Q: What does r2SCAN+DMFT at 600 K with no U on the anions, paramagnetic, at long wavelengths give for GaO3V (R-3)?
A: The long-wavelength index of refraction from dynamical mean-field theory is 2.63.